{"formula": "PbBi2Po2Te2", "sg": "R-3m, rhombohedral", "xc": "r2SCAN+rVV10", "volumetric mass density [g cm⁻³]": 8.69, "E_hull (compound itself excluded from the hull) [meV per atom]": -14, "cohesive energy of the solid [eV/atom]": 2.88}
{"formula": "CsSn(OH)3", "sg": "R3, rhombohedral", "xc": "r2SCAN+rVV10", "volumetric mass density [g cm⁻³]": 3.05, "cohesive energy of the solid [eV/atom]": 3.74}
{"formula": "LiNiH3", "sg": "Pm-3m", "xc": "r²SCAN", "volumetric mass density [g cm⁻³]": 3.43, "E_hull (compound itself excluded from the hull) [meV per atom]": -21, "cohesive energy of the solid [eV/atom]": 2.93, "N(E_F) [per eV per atom]": 0.14}
{"formula": "CsV3O8", "sg": "Cm", "case": "no spin", "xc": "r²SCAN", "volumetric mass density [g cm⁻³]": 3.30, "cohesive energy of the solid [eV/atom]": 5.61}
{"formula": "Sb5O7I", "sg": "P-62c", "xc": "r2SCAN+rVV10", "volumetric mass density [g cm⁻³]": 5.62, "E_hull (compound itself excluded from the hull) [meV per atom]": 11, "cohesive energy of the solid [eV/atom]": 4.06, "measured": "Sb5O7I (phase not stated): density 5.55 g/cm³"}
{"formula": "NbAl", "sg": "I41/amd", "xc": "GGA-PBEsol", "volumetric mass density [g cm⁻³]": 6.041, "average nearest-neighbour interatomic distance [Å]": 2.763, "lattice constant a [Å]": 3.907, "c lattice constant [Å]": 8.637, "Nb-site bond length averaged over the 12 nearest neighbours [Å]": 2.862}
{"formula": "SrEuBe2Si2", "sg": "P-3m1, trigonal", "xc": "r²SCAN", "volumetric mass density [g cm⁻³]": 4.20, "cohesive energy of the solid [eV/atom]": 3.88, "N(E_F) [per eV per atom]": 0.60}
{"formula": "TiNi2Cu", "sg": "Pmmn, orthorhombic", "xc": "r²SCAN", "volumetric mass density [g cm⁻³]": 8.05, "E_hull (compound itself excluded from the hull) [meV per atom]": 23, "cohesive energy of the solid [eV/atom]": 4.80, "N(E_F) [per eV per atom]": 0.51}
{"formula": "Ca2CoH4", "sg": "I4/mmm, tetragonal", "xc": "r²SCAN", "volumetric mass density [g cm⁻³]": 2.70, "cohesive energy of the solid [eV/atom]": 3.06, "N(E_F) [per eV per atom]": 0.122}
{"formula": "K2ZrS3", "sg": "P21/m, monoclinic", "xc": "rev-vdW-DF2", "volumetric mass density [g cm⁻³]": 2.94, "E_hull (compound itself excluded from the hull) [meV per atom]": -121}
{"formula": "As3O4F", "sg": "P1, triclinic", "xc": "r2SCAN+rVV10", "volumetric mass density [g cm⁻³]": 4.00, "E_hull (compound itself excluded from the hull) [meV per atom]": 20, "cohesive energy of the solid [eV/atom]": 4.13}
{"formula": "MgIr4Al3", "sg": "P4/mmm, tetragonal", "xc": "r²SCAN", "volumetric mass density [g cm⁻³]": 13.31, "E_hull (compound itself excluded from the hull) [meV per atom]": -5, "cohesive energy of the solid [eV/atom]": 6.07, "N(E_F) [per eV per atom]": 0.14}